| Formula | Space group | Method | Magnetic moment [μB per formula unit] |
|---|---|---|---|
| TlMnPuCl6 | P-31c | r²SCAN+U | 0.00 |